{"compound": "AgHfGe2O7", "space_group": "C2", "method": "r²SCAN", "main component V_zz of the EFG tensor at Ge [×10²¹ V/m²]": 3.40, "η_Q(Ge)": 0.48, "absolute value of the nuclear quadrupole coupling constant of germanium [MHz]": 16.1, "highest ν_NQR(Ge) [MHz]": 2.64}
{"compound": "ZrTe3", "space_group": "Cmcm", "method": "r²SCAN+rVV10", "main component V_zz of the EFG tensor at Zr [×10²¹ V/m²]": 1.14, "η_Q(Zr)": 0.62, "absolute value of the nuclear quadrupole coupling constant of zirconium [MHz]": 4.85, "highest ν_NQR(Zr) [MHz]": 1.37}
{"compound": "Y4Co3Al16", "space_group": "P4/mmm", "method": "r²SCAN", "main component V_zz of the EFG tensor at Y [×10²¹ V/m²]": 1.98, "η_Q(Y)": 0.97}
{"compound": "PaTcPO", "space_group": "P4/nmm", "method": "r²SCAN", "main component V_zz of the EFG tensor at Tc [×10²¹ V/m²]": 8.24, "η_Q(Tc)": 0.00, "absolute value of the nuclear quadrupole coupling constant of technetium [MHz]": 25.7, "highest ν_NQR(Tc) [MHz]": 4.28, "main component V_zz of the EFG tensor at P [×10²¹ V/m²]": -1.37, "η_Q(P)": 0.00}
{"compound": "Sr3Ge2Si2", "space_group": "Immm", "method": "r²SCAN", "main component V_zz of the EFG tensor at Ge [×10²¹ V/m²]": -10.4, "η_Q(Ge)": 0.37, "absolute value of the nuclear quadrupole coupling constant of germanium [MHz]": 49.2, "highest ν_NQR(Ge) [MHz]": 8.12, "main component V_zz of the EFG tensor at Si [×10²¹ V/m²]": -3.92, "η_Q(Si)": 0.17}
{"compound": "Cs2PbNp2Se6", "space_group": "C2/m", "method": "r²SCAN+rVV10", "main component V_zz of the EFG tensor at Cs [×10²¹ V/m²]": -9.83, "η_Q(Cs)": 0.35, "absolute value of the nuclear quadrupole coupling constant of cesium [MHz]": 0.815, "highest ν_NQR(Cs) [MHz]": 0.172, "main component V_zz of the EFG tensor at Pb [×10²¹ V/m²]": -2.26, "η_Q(Pb)": 0.21}
{"compound": "Ba3Ca2Sb3", "space_group": "P6_3/mcm", "method": "r²SCAN+rVV10", "main component V_zz of the EFG tensor at Ba [×10²¹ V/m²]": -7.32, "η_Q(Ba)": 0.34, "absolute value of the nuclear quadrupole coupling constant of barium [MHz]": 41.7, "highest ν_NQR(Ba) [MHz]": 21.3, "main component V_zz of the EFG tensor at Ca [×10²¹ V/m²]": 0.034, "η_Q(Ca)": 0.00}
{"compound": "CaIn12Sn6", "space_group": "R-3", "method": "r²SCAN", "main component V_zz of the EFG tensor at Ca [×10²¹ V/m²]": 2.09, "η_Q(Ca)": 0.00, "absolute value of the nuclear quadrupole coupling constant of calcium [MHz]": 2.06, "highest ν_NQR(Ca) [MHz]": 0.442, "main component V_zz of the EFG tensor at Sn [×10²¹ V/m²]": 11.6, "η_Q(Sn)": 0.37}
{"compound": "C14H15FN2O2S", "space_group": "P-1", "method": "r²SCAN+rVV10", "main component V_zz of the EFG tensor at S [×10²¹ V/m²]": 21.0, "η_Q(S)": 0.55, "absolute value of the nuclear quadrupole coupling constant of sulfur [MHz]": 35.3, "highest ν_NQR(S) [MHz]": 18.5, "main component V_zz of the EFG tensor at F [×10²¹ V/m²]": 27.1, "η_Q(F)": 0.17}
{"compound": "Mg6Ir2Cu", "space_group": "P-3m1", "method": "r²SCAN", "main component V_zz of the EFG tensor at Cu [×10²¹ V/m²]": 1.11, "η_Q(Cu)": 0.00, "absolute value of the nuclear quadrupole coupling constant of copper [MHz]": 5.91, "highest ν_NQR(Cu) [MHz]": 2.96}
{"compound": "Hf2Fe3Ru", "space_group": "P63/mmc", "method": "r²SCAN", "main component V_zz of the EFG tensor at Ru [×10²¹ V/m²]": -5.00, "η_Q(Ru)": 0.00, "absolute value of the nuclear quadrupole coupling constant of ruthenium [MHz]": 55.6, "highest ν_NQR(Ru) [MHz]": 16.7}
{"compound": "PtCuAg2", "space_group": "P4mm", "method": "r²SCAN", "main component V_zz of the EFG tensor at Cu [×10²¹ V/m²]": 0.20, "η_Q(Cu)": 0.00, "absolute value of the nuclear quadrupole coupling constant of copper [MHz]": 1.06, "highest ν_NQR(Cu) [MHz]": 0.532}
{"compound": "Cs8O3Br2", "space_group": "C2/m", "method": "r²SCAN+rVV10", "main component V_zz of the EFG tensor at Br [×10²¹ V/m²]": 0.97, "η_Q(Br)": 0.09, "absolute value of the nuclear quadrupole coupling constant of bromine [MHz]": 7.25, "highest ν_NQR(Br) [MHz]": 3.63}
{"compound": "ScWRu2", "space_group": "P4/mmm", "method": "r²SCAN", "main component V_zz of the EFG tensor at Sc [×10²¹ V/m²]": 0.02, "main component V_zz of the EFG tensor at W [×10²¹ V/m²]": 0.70, "η_Q(W)": 0.00, "main component V_zz of the EFG tensor at Ru [×10²¹ V/m²]": 4.16, "η_Q(Ru)": 0.00, "absolute value of the nuclear quadrupole coupling constant of ruthenium [MHz]": 46.2}
{"compound": "V5Ru6Pd", "space_group": "Immm", "method": "r²SCAN", "main component V_zz of the EFG tensor at Pd [×10²¹ V/m²]": 1.41, "η_Q(Pd)": 0.74, "absolute value of the nuclear quadrupole coupling constant of palladium [MHz]": 22.5, "highest ν_NQR(Pd) [MHz]": 6.21}
{"compound": "Sr2SnS4", "space_group": "P2_1/c", "method": "r²SCAN+rVV10", "main component V_zz of the EFG tensor at Sn [×10²¹ V/m²]": -5.21, "η_Q(Sn)": 0.75}
{"compound": "Pt12Ga3Sn", "space_group": "P4/mmm", "method": "r²SCAN", "main component V_zz of the EFG tensor at Sn [×10²¹ V/m²]": 3.11, "η_Q(Sn)": 0.00}
{"compound": "Sb3SeBr4Cl3", "space_group": "P3m1", "method": "r²SCAN+rVV10", "main component V_zz of the EFG tensor at Cl [×10²¹ V/m²]": -11.9, "η_Q(Cl)": 0.02, "absolute value of the nuclear quadrupole coupling constant of chlorine [MHz]": 23.5, "highest ν_NQR(Cl) [MHz]": 11.8}
{"compound": "YSc2Mg2", "space_group": "Cmcm", "method": "r²SCAN", "main component V_zz of the EFG tensor at Y [×10²¹ V/m²]": 1.98, "η_Q(Y)": 0.76}
{"compound": "Cs2CeSc2S6", "space_group": "C2/m", "method": "r²SCAN+rVV10", "main component V_zz of the EFG tensor at Cs [×10²¹ V/m²]": -15.1, "η_Q(Cs)": 0.02, "absolute value of the nuclear quadrupole coupling constant of cesium [MHz]": 1.25, "highest ν_NQR(Cs) [MHz]": 0.268, "main component V_zz of the EFG tensor at Ce [×10²¹ V/m²]": 8.66, "η_Q(Ce)": 0.04}
{"compound": "Sr6BiSb2P", "space_group": "P21/c", "method": "r²SCAN+rVV10", "main component V_zz of the EFG tensor at Bi [×10²¹ V/m²]": 23.6, "η_Q(Bi)": 0.61, "absolute value of the nuclear quadrupole coupling constant of bismuth [MHz]": 241, "highest ν_NQR(Bi) [MHz]": 38.9, "main component V_zz of the EFG tensor at Sb [×10²¹ V/m²]": -6.40, "η_Q(Sb)": 0.60}
{"compound": "ZnInAlTe4", "space_group": "I-4", "method": "r²SCAN+rVV10", "main component V_zz of the EFG tensor at Zn [×10²¹ V/m²]": 0.52, "η_Q(Zn)": 0.00, "absolute value of the nuclear quadrupole coupling constant of zinc [MHz]": 1.55, "highest ν_NQR(Zn) [MHz]": 0.464, "main component V_zz of the EFG tensor at In [×10²¹ V/m²]": -0.35, "η_Q(In)": 0.00}
{"compound": "CaCu12", "space_group": "I4/mmm", "method": "r²SCAN", "main component V_zz of the EFG tensor at Ca [×10²¹ V/m²]": 0.13, "η_Q(Ca)": 0.00, "absolute value of the nuclear quadrupole coupling constant of calcium [MHz]": 0.133, "highest ν_NQR(Ca) [MHz]": 0.028}
{"compound": "Mn3VO6", "space_group": "Cmc2_1", "method": "r²SCAN+U", "main component V_zz of the EFG tensor at V [×10²¹ V/m²]": 2.53, "η_Q(V)": 0.68, "absolute value of the nuclear quadrupole coupling constant of vanadium [MHz]": 3.18, "highest ν_NQR(V) [MHz]": 0.648}
{"compound": "Co3RhPd", "space_group": "Cmcm", "method": "r²SCAN", "main component V_zz of the EFG tensor at Rh [×10²¹ V/m²]": 1.97, "η_Q(Rh)": 0.73, "main component V_zz of the EFG tensor at Pd [×10²¹ V/m²]": -2.76, "η_Q(Pd)": 0.46, "absolute value of the nuclear quadrupole coupling constant of palladium [MHz]": 44.1, "highest ν_NQR(Pd) [MHz]": 12.7}
{"compound": "ScMg2Pd9", "space_group": "P4/mmm", "method": "r²SCAN", "main component V_zz of the EFG tensor at Sc [×10²¹ V/m²]": -0.28, "η_Q(Sc)": 0.00, "absolute value of the nuclear quadrupole coupling constant of scandium [MHz]": 1.50, "highest ν_NQR(Sc) [MHz]": 0.322, "main component V_zz of the EFG tensor at Mg [×10²¹ V/m²]": 0.01}
{"compound": "Tl6SnBr8", "space_group": "R-3", "method": "r²SCAN+rVV10", "main component V_zz of the EFG tensor at Tl [×10²¹ V/m²]": 2.97, "η_Q(Tl)": 0.76, "main component V_zz of the EFG tensor at Sn [×10²¹ V/m²]": 0.83, "η_Q(Sn)": 0.00}
{"compound": "LiBa2Ge3", "space_group": "Fddd", "method": "r²SCAN", "main component V_zz of the EFG tensor at Li [×10²¹ V/m²]": 0.26, "η_Q(Li)": 0.06, "absolute value of the nuclear quadrupole coupling constant of lithium [MHz]": 0.254, "highest ν_NQR(Li) [MHz]": 0.127}
{"compound": "SrZnAl", "space_group": "Cmce", "method": "r²SCAN", "main component V_zz of the EFG tensor at Sr [×10²¹ V/m²]": -1.23, "η_Q(Sr)": 0.86, "absolute value of the nuclear quadrupole coupling constant of strontium [MHz]": 9.08, "highest ν_NQR(Sr) [MHz]": 1.42, "main component V_zz of the EFG tensor at Zn [×10²¹ V/m²]": 9.00, "η_Q(Zn)": 0.10}
{"compound": "Li5Cu4P6", "space_group": "Immm", "method": "r²SCAN", "main component V_zz of the EFG tensor at Cu [×10²¹ V/m²]": -1.79, "η_Q(Cu)": 0.98, "absolute value of the nuclear quadrupole coupling constant of copper [MHz]": 9.53, "highest ν_NQR(Cu) [MHz]": 5.48}
{"compound": "Sr2Cu3Zn2", "space_group": "C2/m", "method": "r²SCAN", "main component V_zz of the EFG tensor at Sr [×10²¹ V/m²]": -7.59, "η_Q(Sr)": 0.74, "absolute value of the nuclear quadrupole coupling constant of strontium [MHz]": 56.0, "highest ν_NQR(Sr) [MHz]": 8.90, "main component V_zz of the EFG tensor at Zn [×10²¹ V/m²]": 6.83, "η_Q(Zn)": 0.07}
{"compound": "C2H8NO6P", "space_group": "P2_1/c", "method": "r²SCAN+rVV10", "main component V_zz of the EFG tensor at P [×10²¹ V/m²]": 2.84, "η_Q(P)": 0.96, "main component V_zz of the EFG tensor at N [×10²¹ V/m²]": 2.66, "η_Q(N)": 0.13, "absolute value of the nuclear quadrupole coupling constant of nitrogen [MHz]": 1.31, "highest ν_NQR(N) [MHz]": 1.03}